crystal; space group; method; unit cell volume [Å³]; number of formula units Z
WSc2O6; P321; r2SCAN; 315.4; 3